Computed values

Q: What does HSE give for ordered Ga0.25Al0.75P0.75Sb0.25 [Cm] ([010] axis strained uniaxially by -2%)?
A: The a-axis length is 14.86 angstrom, the cell parameter along the b axis is 3.904 angstrom, the cell parameter along the c axis is 6.937 angstrom, the density ρ is 3.408 g/cm^3, the ⟨dNN⟩ is 2.400 angstrom and the smallest first-neighbour distance of aluminum is 2.358 angstrom.

Q: What does r²SCAN give for Hf2TiInB [P4/mmm]?
A: The average net Bader charge per Hf atom is 1.33 e, the average net Bader charge per Ti atom is 1.23 e, the average net Bader charge per In atom is -1.47 e and the average net Bader charge per B atom is -2.44 e.

Q: What does PBEsol+DMFT give for Cl at the S position (Cl_{S}) in 1T-VS2 (1 of 18 replaced)?
A: The largest local d moment surviving at long times in the paramagnet is 0.532 μ_B and the max. instantaneous d moment is 1.879 μ_B.

Task: estimate the rVV10 result for Y2H2SeS3 [Pm].
Answer: K0 30 GPa

Q: What does SevenNet-0 (machine-learned potential) give for HfAgGa [P-6m2]?
A: The V/N is 18 Å3/atom.

Q: What does r²SCAN give for the (100) surface of La2Zr2O7 [Cmc21] (ending in La2Zr2O7 over La2Zr2O7, from the bulk band edges)?
A: The surface electron affinity (EA) is 1.1 eV.

Q: What does r2SCAN with HSE06 band edges give for N at the S position (N_{S}) in wurtzite-kesterite Ag2ZnSiS4 (2a (0.61, 0.13, 0.01)) (remark: further charges may be stable)?
A: The (+2/−1) thermodynamic transition level above the valence band edge is 0.18 eV and the (+2/−1) thermodynamic transition level below the conduction band edge is 2.77 eV.

Q: What does r2SCAN+rVV10 give for P63/mmc WS2(0001) on F-43m GaP(110)?
A: The W_sep is 0.26 J/m^2, the shortest film–substrate distance is 3.40 angstrom and the interface dipole is 0.00 eV.